Simulation summary

According to DFT-r2SCAN, Fe2Rh6Al3Ga (I4mm) has a conventional cell volume of 319.5 Å³, a number of atoms in the cell of 24 and a volume per atom of 13.31 Å³.